Simulation summary

Measurements on SiO2 (α-quartz, P3121) find a formation enthalpy of -910.4 kJ/mol, or -3.145 eV/atom (single crystal, 298 K). MACE-MPA-0 (machine-learned potential) gives triclinic silica (SiO₂) (#1) a formation energy of -2.94 eV/atom.

r²SCAN gives hexagonal Th₂IrAs₂ (thorium iridium arsenide) (#194) a formation energy of -1.38 eV/atom.

HSE06+D3 gives LuBiO4 (I41/amd) a formation energy of -1.85 eV/atom.

RPA@r²SCAN gives tetragonal MgNiO₂ (magnesium nickel oxide) (#123) a formation energy of -2.07 eV/atom.

r²SCAN+rVV10 predicts that Li2PmTbTe4 (P2/m) has a formation energy of -1.53 eV/atom.

r²SCAN gives tetragonal Fe₅AlSb₂ (iron aluminum antimonide) (#139) a formation energy of 0.02 eV/atom.

As measured, SnO2 (P42/mnm) has a formation enthalpy of -577.6 kJ/mol, or -1.995 eV/atom (298 K). r²SCAN+rVV10 predicts that orthorhombic tin dioxide (SnO₂) (#62) has a formation energy of -1.79 eV/atom.

r²SCAN gives monoclinic Sc₈RePt₂ intermetallic (#12) a formation energy of -0.61 eV/atom.

GGA-PBEsol gives trigonal Co₂Pt₇ intermetallic (#162) a formation energy of -0.04 eV/atom.

r²SCAN+U predicts that tetragonal Cu4 F6 O1 (#137) has a formation energy of -1.65 eV/atom.

r²SCAN gives monoclinic N1 S1 Se2 Y4 (#10) a formation energy of -2.02 eV/atom.

r²SCAN+rVV10 gives LaVSb3 (Pbcm) a formation energy of -0.74 eV/atom.

r²SCAN gives tetragonal Cs₂PuO₄ (cesium plutonium oxide) (#139) a formation energy of -2.45 eV/atom.

r²SCAN+rVV10 gives monoclinic CsLiBeBr₄ (cesium lithium beryllium bromide) (#11) a formation energy of -1.60 eV/atom.

r²SCAN predicts that a disordered solid solution of Al₁.₅Y₀.₅O₃ (#167) (remark: The cell didn't keep the structure that is given, since its atoms moved up to 1.3 Å from their sites, so its values are those of a distorted form) has a formation energy of -3.30 eV/atom.

r²SCAN gives monoclinic Cr₂Ge (chromium germanide) (#12) a formation energy of 0.02 eV/atom.

r²SCAN predicts that orthorhombic Cu2 Se3 Si1 (#36) has a formation energy of -0.35 eV/atom.

r²SCAN predicts that monoclinic Ti₃Nb₄Mo₂ intermetallic (#12) has a formation energy of -0.01 eV/atom.

r²SCAN predicts that orthorhombic BaHo₂ZnO₅ (barium holmium zinc oxide) (#62) has a formation energy of -3.21 eV/atom.

r²SCAN gives LiBaYCd3Sb4 (P21/m) a formation energy of -0.74 eV/atom.

r²SCAN+rVV10 predicts that monoclinic F2 Hf1 N8 Y8 (#12) has a formation energy of -2.35 eV/atom.

r²SCAN gives tetragonal Pd₃Ag₄Bi intermetallic (#139) a formation energy of -0.05 eV/atom.

GGA-PBEsol predicts that tetragonal In4 K3 Pb2 Rb1 Sn2 (#107) has a formation energy of -0.22 eV/atom.

RPA@PBEsol gives tetragonal TiPtAu intermetallic (#107) (remark: doubtful: it includes the strain energy of another functional's geometry) a formation energy of -0.74 eV/atom.